Calculated properties

Compound & Symmetry & Functional & Remark & Most negative vibrational frequency of the lattice [cm^-1] & Maximum phonon frequency [cm^-1] \\
\hline
nickel gallium oxide & Imma & r2SCAN+U & has imaginary modes & -106 & 709 \\